* Si3CGe2 in P3m1, #156: PET-OMat-S (machine-learned potential) volume of the conventional unit cell 106.4 Å³, number of formula units Z 1
* Mg2GeSe4 in Fd-3m, #227: PBE0 conventional cell volume 1275 Å³, number of atoms in the cell 56
* Y3LaO6 in Ia-3, #206: r2SCAN+rVV10 unit cell volume (80 atoms) 1250 Å³
* MoHfN2 in P-3m1, #164: rev-vdW-DF2 unit cell volume 43.46 Å³, number of atoms in the cell 4, volume per atom 10.86 Å³
* rock-salt NbC in Fm-3m: optB88-vdW cell volume 91.55 Å³, number of formula units Z 4
* Pt3Se2 in R32: WC unit cell volume (hexagonal axes, 15 atoms) 281.8 Å³
* CuLaGe in P6_3/mmc, #194: PET-OMat-S (machine-learned potential) conventional cell volume 132.2 Å³, number of atoms in the cell 6
* Al5Sb4P in I4/mmm: r2SCAN+rVV10 cell volume V 439.0 Å³, number of formula units Z 2, volume per atom 21.95 Å³
* Gd2O2Te in P-3m1, #164: DFT (r2SCAN) cell volume 98.75 Å³, number of atoms in the cell 5
* C14H9Cl2NO5 in P-1, #2: r2SCAN+rVV10 cell volume (62 atoms) 683.9 Å³
* CuMg3Y in Cmmm, #65: DFT (r2SCAN) conventional cell volume 436.0 Å³, number of formula units Z 4
* BiAs3Se6 in P2_1/m, #11: DFT (PBEsol) volume of the unit cell (Z = 2) 492.3 Å³
* Cd6OTe5 in P3m1, #156: DFT (PBEsol) cell volume 373.5 Å³, number of atoms in the cell 12, volume per atom 31.13 Å³
* Ba12RhAu6 in R-3: DFT (r2SCAN) unit cell volume (hexagonal axes, 57 atoms) 2444 Å³, volume per atom 42.88 Å³
* Al2Cu2NiPtTi2 in P-4m2, #115: SevenNet-l3i5 (machine-learned potential) conventional cell volume 109.3 Å³, number of formula units Z 1, volume per atom 13.66 Å³
* Al3LiGeSb2 in Imm2, #44: DFT (r2SCAN) cell volume V (14 atoms) 341.3 Å³